First-principles data

## Cu2Si2O7 (space group R3)
r²SCAN+U results
formation energy per atom: -1.82 eV atom⁻¹

## TiNbGa<sub>2</sub> (space group Amm2, No. 38)
r2SCAN results
formation energy per atom: -0.45 eV atom⁻¹